When CdHg₃Te₄ in #215 is calculated with DFT-LDA, the energy of mixing from CdTe and HgTe in the F-43m structure is 3.069 meV/atom.